DFT results

Crystal & Space group & Theory & Result \\
\hline
TiSnS3Se & Pm, No. 6 & HSE06+D3 & conventional cell volume (12 atoms) 269.2 Å³ \\
Fe2NCl & P3m1, No. 156 & PET-OMat-S (machine-learned potential) & conventional cell volume (Z = 1) 53.27 Å³ \\
barium cobalt silver nitride (Ba2CoAgN) & P4/mmm, No. 123 & MACE-MPA-0 (machine-learned potential) & conventional cell volume 124.5 Å³; number of atoms in the cell 5 \\
niobium chromium tin germanide (NbCr6Sn5Ge) & P-6m2, No. 187 & MACE-MPA-0 (machine-learned potential) & conventional cell volume 216.6 Å³; number of formula units Z 1 \\
cobalt platinum silicide (Co2PtSi6) & I4/mmm, No. 139 & revPBE & conventional cell volume 254.8 Å³; number of atoms in the cell 18 \\
Au2MnGeS4 & I-4 & PET-OMat-S (machine-learned potential) & conventional cell volume (16 atoms) 351.8 Å³; volume per atom 21.99 Å³ \\
Ni2Te3O8 & C2/c, No. 15 & r2SCAN+rVV10 & conventional cell volume (Z = 4) 715.0 Å³ \\
B20 RhSi & - & r2SCAN meta-GGA & conventional cell volume 102.6 Å³; number of formula units Z 4 \\
cesium scandium tantalum telluride (Cs2ScTaTe6) & Fm-3m, No. 225 & r2SCAN meta-GGA & conventional cell volume (40 atoms) 1436 Å³ \\
Ca2Mg4As3P & P3m1, No. 156 & r2SCAN+rVV10 & conventional cell volume 226.4 Å³; number of formula units Z 1 \\
BaBeAsH & P3m1, No. 156 & HSE06 hybrid DFT & conventional cell volume (Z = 1) 73.04 Å³ \\
lanthanum lutetium hafnium oxide (La5Lu3Hf8O28) & R32, No. 155 & r2SCANh & conventional cell volume (hexagonal axes, Z = 3) 1808 Å³ \\